formula	space group	case	method	remark	energy of cleavage [J m-2]
BiSbSeTe2	C2/m	sheet, 1 layer	PBE+D3(BJ)	-	0.44
HfSSe	P21/m	isolated sheet, 2 layers	WC	doubtful: it includes the strain energy of another functional's geometry	0.02